Compound & Space group & Method & Remark & Result \\
\hline
NaMgF3 & Pm-3m & SevenNet-l3i5 (machine-learned potential) & - & unit cell volume 61.77 Å³; number of atoms in the cell 5 \\
monocalcium ferrite (CaFe$_{2}$O$_{4}$) & Pnma, orthorhombic & r2SCAN meta-GGA & - & unit cell volume (Z = 4) 296.0 Å³; volume per atom 10.57 Å³ \\
Pb2CuNpS5 & Cmc21 & r2SCAN meta-GGA & - & unit cell volume (Z = 4) 849.6 Å³ \\
Pt$_{6}$Ga$_{8}$Si & R$\bar{3}$, rhombohedral & r2SCAN meta-GGA & - & unit cell volume (hexagonal axes) 731.7 Å³; number of atoms in the cell 45 \\
CdCN2 & R-3m & DFT-LDA & - & unit cell volume (hexagonal axes, Z = 3) 151.6 Å³ \\
VRhSi & Pnma & r2SCAN meta-GGA & - & unit cell volume (12 atoms) 165.0 Å³ \\
AgGeTe$_{4}$ & P2$_{1}$/m, monoclinic & r2SCAN+rVV10 & - & unit cell volume (12 atoms) 357.8 Å³ \\
Lu$_{5}$B$_{3}$O$_{12}$ & P6$_{3}$/m, hexagonal & PBE0 & - & unit cell volume (40 atoms) 443.6 Å³ \\
NbCoNiSi2 & F222 & DFT (PBEsol) & - & unit cell volume (20 atoms) 251.2 Å³ \\
Li$_{2}$AuBi & F$\bar{4}$3m, cubic & AM05 & - & unit cell volume 306.2 Å³; number of formula units Z 4; volume per atom 19.13 Å³ \\
LiBa$_{2}$AgSb$_{2}$ & P$\bar{6}$m2, hexagonal & PBE0-1/3 & - & unit cell volume (6 atoms) 189.7 Å³ \\
VNi$_{5}$ & P$\bar{1}$, triclinic & r2SCAN meta-GGA & - & unit cell volume 64.17 Å³; number of atoms in the cell 6 \\
BaHfN$_{2}$ & P4/nmm, tetragonal & r2SCAN+rVV10 & - & unit cell volume (Z = 2) 141.8 Å³; volume per atom 17.72 Å³ \\
rubidium hexachloroplumbate(IV) (Rb$_{2}$PbCl$_{6}$) & Fm$\bar{3}$m, cubic & r2SCAN meta-GGA & - & unit cell volume 1084 Å³; number of formula units Z 4 \\
NbAu$_{4}$ & I4/m, tetragonal & HISS & - & unit cell volume 172.1 Å³; number of formula units Z 2; volume per atom 17.21 Å³ \\
CaV3(P2O7)2 & P21/c & r2SCAN+U & - & unit cell volume (Z = 2) 508.6 Å³ \\
ThP$_{2}$ & Pnma, orthorhombic & r2SCAN meta-GGA & - & unit cell volume (12 atoms) 264.1 Å³ \\
Fe$_{4}$PdMn$_{4}$ & I4/mmm, tetragonal & DFT (PBEsol) & doubtful & unit cell volume (Z = 2) 196.8 Å³ \\
LaAl$_{2}$Si$_{2}$ & Fmmm, orthorhombic & mBEEF & - & unit cell volume 376.3 Å³; number of atoms in the cell 20; volume per atom 18.81 Å³ \\
Ga$_{3}$As$_{2}$N & Cc, monoclinic & DFT (PBE) & - & unit cell volume (24 atoms) 463.3 Å³ \\
Mg$_{2}$OsH$_{6}$ & P$\bar{3}$m1, trigonal & r2SCAN meta-GGA & - & unit cell volume (Z = 1) 95.58 Å³ \\
thallium antimony ditelluride (TlSbTe$_{2}$) & R$\bar{3}$m, rhombohedral & r2SCAN meta-GGA & - & unit cell volume (hexagonal axes, 12 atoms) 410.6 Å³; volume per atom 34.22 Å³ \\
WC-type molybdenum monophosphide & - & r2SCAN meta-GGA & - & unit cell volume 28.86 Å³; number of atoms in the cell 2 \\
HfMo$_{2}$N$_{3}$ & Cm, monoclinic & DFT (PBE) & - & unit cell volume 257.3 Å³; number of atoms in the cell 24 \\